When the (100) surface of Li₂MnTeO₆ (space group C2) (9.5 Å thin film) is calculated with HSE06, the magnetic moment per atom is 0.3 μB/atom.
We ran r2SCAN on GdBi2O4Br (space group P4/mmm) and found that its magnetic moment per atom is 0.0 μB/atom.
When MnGaSbO₆ (space group P4₂nm) is calculated with r²SCAN+U, the magnetic moment per atom is 0.3 μB/atom.
When Ni₅FeCo₄ (space group P4/mmm) is calculated with rev-vdW-DF2+SOC, the magnetic moment per atom is 1.3 μB/atom.
When V2PTe2 (space group R-3m) is calculated with r²SCAN+rVV10, the magnetic moment per atom is 0.0 μB/atom.
When RbNiPO₄ (space group R-3) is calculated with r²SCAN+U, the magnetic moment per atom is 0.0 μB/atom.
We ran r2SCAN on Li2Hf6Os5Cu2Sb6 (space group C2) and found that its magnetic moment per atom is 0.0 μB/atom.
We ran r2SCAN on Sc₂Ge (space group P4/nmm) (remark: the magnetic order is undecided) and found that its magnetic moment per atom is 0.0 μB/atom.
When Mn₂AlB₂ MAB phase (under uniaxial strain of +2% in the [001] direction) is calculated with rVV10, the magnetic moment per atom is 0.2 μB/atom.
We ran r2SCAN on CrCu₃Te₄ (space group P-43m) and found that its magnetic moment per atom is 0.1 μB/atom.
We ran PBEsol on Ti4CrAl15 (space group I4/m) and found that its magnetic moment per atom is 0.0 μB/atom.
When KPu₃Cl₈ (space group Pm-3m) is calculated with r²SCAN+rVV10, the magnetic moment per atom is 1.4 μB/atom.
We ran r2SCAN on Mn₄Fe₃Ga₂ (space group P-1) and found that its magnetic moment per atom is 0.0 μB/atom.
When Hf₄FeZn₃ (space group P4/mmm) is calculated with r2SCAN, the magnetic moment per atom is 0.0 μB/atom.
When VF₃ (space group Pnma) is calculated with r2SCAN, the magnetic moment per atom is 0.5 μB/atom.
We ran r²SCAN+rVV10 on Rb₃Pb₂US₆ (space group C2/m) and found that its magnetic moment per atom is 0.1 μB/atom.
When Ti₃WO₈ (space group Immm) is calculated with mBEEF, the magnetic moment per atom is 0.2 μB/atom.
We ran r2SCAN on Hf₃Fe₂Rh (space group P4/mmm) and found that its magnetic moment per atom is 0.2 μB/atom.
When ordered K₁.₂₅Li₀.₇₅BaMgH₆ (space group R3m) is calculated with r2SCAN, the magnetic moment per atom is 0.0 μB/atom.
We ran r2SCAN on ZrMoSe₄ (space group C2/m) and found that its magnetic moment per atom is 0.3 μB/atom.
We ran r2SCAN on Cs₄HgGa₁₂Sb₆P₄ (space group I-43m) and found that its magnetic moment per atom is 0.0 μB/atom.
When GeO₂ (space group P2/m) is calculated with r2SCAN, the magnetic moment per atom is 0.0 μB/atom.
We ran r2SCAN on CuAlCr₄S₈ (space group F-43m) and found that its magnetic moment per atom is 0.0 μB/atom.
When YMnSi2 (space group Cmcm) is calculated with r2SCAN, the magnetic moment per atom is 0.0 μB/atom.
When ordered Ti₂Se₂.₅S₀.₅ (space group C2/m) is calculated with r2SCAN, the magnetic moment per atom is 0.0 μB/atom.
When MgCu (space group Pm-3m) is calculated with r2SCAN, the magnetic moment per atom is 0.0 μB/atom.
We ran r²SCAN+rVV10 on Sc₃AlO (space group Pm-3m) and found that its magnetic moment per atom is 0.0 μB/atom.
We ran r²SCAN+rVV10 on Ba₃MnPaS₆ (space group R-3c) and found that its magnetic moment per atom is 0.0 μB/atom.
When Ba4ZnSn (space group C2/c) is calculated with r2SCAN, the magnetic moment per atom is 0.2 μB/atom.
We ran r2SCAN on AlSi (space group R-3m) and found that its magnetic moment per atom is 0.0 μB/atom.
We ran r2SCAN on Na₅Cu₃(PO₄)₄ (space group P-1) and found that its magnetic moment per atom is 0.1 μB/atom.
When ScCrMnC₂ (space group C2/m) is calculated with r2SCAN, the magnetic moment per atom is 0.0 μB/atom.